DFT results

Calculations on La4Cu2ZnMoO12 (space group C2/m) with r2SCAN+U yield a principal EFG component V_zz at the Cu site of -8.67 ×10²¹ V/m², a Cu-site field-gradient asymmetry parameter of 0.35, a magnitude of C_Q(Cu) of 46.1 MHz, a highest nuclear quadrupole resonance frequency of copper of 23.5 MHz, a principal EFG component V_zz at the Zn site of -15.9 ×10²¹ V/m² and a Zn-site field-gradient asymmetry parameter of 0.80.
Calculations on C12H30CdI10N6O6 (space group P-1) with r2SCAN+rVV10 yield a N 2p orbital occupancy per atom of 4.1, a normalized first moment of the occupied N 2p projected density of states about the VBM of -6.39 eV, a H 1s orbital occupancy per atom of 0.6, a normalized first moment of the occupied H 1s projected density of states about the VBM of -6.45 eV, a Cd 4d orbital occupancy per atom of 10 and a normalized first moment of the occupied Cd 4d projected density of states about the VBM of -7.19 eV.
With r2SCAN+U shifted to the HSE06 gap, we obtain for Ca2TaWO6 (space group P21/c) a refractive index extrapolated to infinite wavelength of 2.33, a high-frequency relative permittivity of 5.41, a real refractive index (589 nm) of 2.75, a birefringence Δn at long wavelengths of 0.065, a birefringence at 589 nm of 0.176 and a direct absorption onset at α = 1 μm⁻¹ of 2.07 eV.
With SCAN, we obtain for VBAsO (space group P4/nmm) a density of electronic states g(E) within roughly 0.2 eV on either side of the Fermi level of 0.309 states/eV per atom, an electron spin polarization in an energy window around E_F of 82.27 % and a largest atomic spin magnetic moment of 2.326 Bohr magnetons.
With r2SCAN with HSE06 band edges, we obtain for Li_Zn in ZnSeO3 (space group Pnma) (in the growth environment that most promotes this defect) (remark: further charges may be stable) a midgap formation energy of -0.43 eV.
Calculations on AgMg2WO6 (space group P1) with r2SCAN and HSE06 (remark: signs depend on the cell's orientation) yield a piezoelectric strain tensor component d21 of -0.6 pC/N, a piezoelectric strain tensor component d22 of 1.3 pC/N, a piezoelectric strain tensor component d23 of 1.3 pC/N, a piezoelectric strain tensor component d24 of 9.6 pC/N, a piezoelectric strain tensor component d25 of 4.1 pC/N and a piezoelectric strain tensor component d26 of 2.3 pC/N.
Calculations on NiPd5Cu2 (space group Pbam) with r2SCAN meta-GGA yield a plasma frequency of 4.76 eV, an rms band velocity at the Fermi level of 4.23 ×10⁵ m/s, a ρ_0λ product of 12.2 ×10⁻¹⁶ Ω m², a ħω_p,min of 4.41 eV, a max. plasma freq. of 5.14 eV and a ρλ product along the best axis of 10.9 ×10⁻¹⁶ Ω m².
With PBEsol+DMFT, we obtain for TiFeCoSi (space group F-43m) a largest lasting magnetic moment of any d shell in the paramagnetic regime of 0.476 Bohr magnetons, a largest instantaneous d-shell moment m_inst of 1.677 Bohr magnetons and a quasiparticle mass enhancement factor m*/m_b of 1.727.
Calculations on the (10-1) surface of AgCr2F7 (space group P-1) with r2SCAN meta-GGA yield a surface energy σ of 0.8 J m⁻².
With PBEsol+DMFT at 600 K with a fixed double counting, we obtain for Fe4Al4Ge (space group P4/m) (double counting: fixed, bands: pbesol, kelvin: 600) a smaller of the magnetic-ion shares of the valence and conduction band edge states in DMFT, taken as 0 when no gap exists or a wide band sets it of 0.00 %.
With r2SCAN meta-GGA, we obtain for YSc2Sb (space group Cmcm) a θ_CW of 321 K.
With r2SCAN meta-GGA, we obtain for InSbS3 (space group C2/m) a non-SOC r2SCAN band gap of 1.33 eV.
With CHGNet 0.3.0+D3(BJ) (machine-learned potential), we obtain for HfSn4Se10 (space group P-3m1) (+1% (0001) biaxial strain) a V/N of 25 Å³ per atom.
With HSE06+SOC, we obtain for hole-type charge carriers in RbZn(HSeO3)2Br (space group P2/c) a Seebeck coefficient at 900 K and a carrier concentration of 1e+18 cm⁻³ of 750 μV/K, a Seebeck coefficient at 900 K and a carrier concentration of 1e+19 cm⁻³ of 551 μV/K, a Seebeck coefficient at 900 K and a carrier concentration of 1e+20 cm⁻³ of 352 μV/K and a Seebeck coefficient at 900 K and a carrier concentration of 1e+21 cm⁻³ of 150 μV/K.
With r2SCAN meta-GGA, we obtain for Ca4GeS5 (space group I4) a wavenumber of the highest-lying longitudinal polar phonon of 342 cm^-1.
Calculations on NaZnCo2F8 (space group Cmmm) with HSE06 hybrid DFT yield a calculated smallest direct gap of 0.57 eV.